At the r2SCAN+rVV10 level, CdKSb (space group P6₃/mmc, No. 194) shows a unit cell volume (6 atoms) of 200.4 Å³ and a volume per atom of 33.40 Å³.
According to PBEsol, Cl₄Tl₂Yb (space group I4/mmm, No. 139) has a unit cell volume (Z = 2) of 432.1 Å³ and a volume per atom of 30.87 Å³.
At the SevenNet-0+D3(BJ) (machine-learned potential) level, ScSiTe3 (space group R-3) shows a unit cell volume (hexagonal axes, 30 atoms) of 847.4 Å³ and a volume per atom of 28.25 Å³.
According to PBEsol+D3(BJ), Cl₆Cs₂Ge (space group Fm3̄m, No. 225) has a unit cell volume (36 atoms) of 975.1 Å³.
According to PBEsol, Ba₂O₆RuTi (space group P4/mmm, No. 123) has a unit cell volume (10 atoms) of 125.5 Å³.
At the PBEsol level, TiTaGe2Si2 (space group F222) shows a unit cell volume of 357.1 Å³ and a number of formula units Z of 4.
According to GFN1-xTB (tight binding), Ag₇Si (space group Fm3̄m, No. 225) has a unit cell volume (Z = 4) of 586.9 Å³.
According to r2SCAN, SSe₂Zn (space group Ama2, No. 40) has a unit cell volume (16 atoms) of 414.7 Å³.
At the PET-OMat-S (machine-learned potential) level, CuSb₂Zn (space group Amm2, No. 38) shows a unit cell volume (Z = 2) of 182.1 Å³.
According to EAM (force field), Al₂Cu₄NiTi (space group Pmmm, No. 47) has a unit cell volume (8 atoms) of 111.5 Å³ and a volume per atom of 13.94 Å³.
At the r2SCAN+rVV10 level, CaS₄Y₂ (space group Pnma, No. 62) shows a unit cell volume of 657.2 Å³ and a number of formula units Z of 4.
At the LDA level, HgTe (space group F4̄3m, No. 216) shows a unit cell volume (Z = 4) of 271.4 Å³.